Calculated properties

Task: estimate the HSE06 result for CeCdPa$_{2}$O$_{8}$ [I-4m2].
Answer: calculated smallest valence-to-conduction band separation at the same k-point 3.37 eV, calculated band gap including spin-orbit coupling 3.27 eV and calculated smallest direct gap including spin–orbit coupling (SOC) 3.30 eV

Task: estimate the r2SCAN result for CaRe$_{2}$O$_{8}$ [P-3m1].
Answer: cell volume per atom 19 Å3/atom

Q: What does r2SCAN give for ZrNbSb [Pnma]?
A: The Sb 5p PDOS per atom integrated over occupied states is 3.5 and the DOS-weighted average of E − E$_{F}$ over occupied Sb 5p states is -4.23 eV.

Q: What does r2SCAN give for the (100) IrIn$_{3}$ surface [P4$_{2}$/mnm] (terminated by 2 In over IrIn$_{2}$)?
A: The vacuum work function is 4.3 eV.